Calculated properties

MnZrF6 (R-3) (at 300 K) was studied in r2SCAN+U, where its phonon frequency below which 50% of the heat is carried for a grain size of 100 nm equals 69 1/cm and its phonon frequency below which 90% of the heat is carried for a grain size of 100 nm equals 256 1/cm.

Pd12GaBi3 (P4/mmm) was studied in r2SCAN, where its N_4d(EF) of Pd in states/(eV·Pd atom) equals 0.35, its N_4s(EF) of Ga in states/(eV·Ga atom) equals 0.049, its N_4p(EF) of Ga in states/(eV·Ga atom) equals 0.17, its N_6s(EF) of Bi in states/(eV·Bi atom) equals 0.044 and its N_6p(EF) of Bi in states/(eV·Bi atom) equals 0.71.